DFT results

## BaSnAsO (P63mc)
r2SCAN+rVV10 results
Ba 5p orbital occupancy per atom: 5.9
centroid of the occupied Ba 5p PDOS (E_F = 0): -13.53 eV
Sn 5s orbital occupancy per atom: 1.4
centroid of the occupied Sn 5s PDOS (E_F = 0): -7.25 eV
Sn 5p orbital occupancy per atom: 1.9
centroid of the occupied Sn 5p PDOS (E_F = 0): -4.30 eV

## La2Zr2O7 (C2/m), holes
HSE06+SOC results
Seebeck coefficient at 300 K and a carrier concentration of 1e+18 cm⁻³: 689 uV/K
Seebeck coefficient at 300 K and a carrier concentration of 1e+19 cm⁻³: 491 uV/K
Seebeck coefficient at 300 K and a carrier concentration of 1e+20 cm⁻³: 299 uV/K
Seebeck coefficient at 300 K and a carrier concentration of 1e+21 cm⁻³: 131 uV/K

## Au2Ho2In (P4/mbm)
r²SCAN results
Ho 5d orbital occupancy per atom: 2.2
centroid of the occupied Ho 5d PDOS (E_F = 0): -2.74 eV
Au 5d orbital occupancy per atom: 9.5
centroid of the occupied Au 5d PDOS (E_F = 0): -5.27 eV
In 5s orbital occupancy per atom: 1.2
centroid of the occupied In 5s PDOS (E_F = 0): -5.61 eV

## Ba3In4Sc (P4/mmm)
r²SCAN results
electronic density of states at the Fermi level N(E_F): 0.68 per eV per atom

## titanium disilicide (001) (Fddd)/disilicon dinitride oxide (110) (Cmc2_1), coincidence cell 4
r2SCAN+rVV10 with HSE06 band edges results
remark: this method failed a lab check: a barrier's change between two metals on one substrate
Φ_Bn: 3.39 eV
Φ_Bp: 3.26 eV

## O15P4SiY2 (P2_12_12)
HSE results
calculated minimum direct band gap: 7.72 eV
calculated electronic band gap E_g with SOC included: 7.56 eV

## AgBiO6Y2 (R3)
r²SCAN results
K_0: 100 GPa

## Pt3Ru2 (R-3m), (0001) biaxial strain, ε_∥ = +2.4%, ε_⊥ = 0
PET-OMat-S (machine-learned potential) results
lowest zone-centre optic mode frequency (negative when imaginary): 47.33 cm^-1

## CaS4Y2 (Pnma), S vacancy defect, Wyckoff 4c, x = 0.03, y = 0.25, z = 0.88, in the chemical potential limit that most favors the defect
r2SCAN with HSE06 band edges results
remark: further charges may be stable
defect formation energy of the +2 charge state for E_F at the valence band edge: -2.25 eV

## La2O8RhRu (P-1)
r²SCAN results
Curie-Weiss temperature θ_CW: -133 K

## Fe6CoSi (P4/mmm)
r²SCAN results
reflectivity (450 nm): 53 %
reflectivity (550 nm): 56 %
reflectivity (633 nm): 56 %
reflectivity (650 nm): 56 %

## Al6LiTi (Fm-3m)
r²SCAN results
shear elastic modulus: 63 GPa
modulus of elasticity in tension: 156 GPa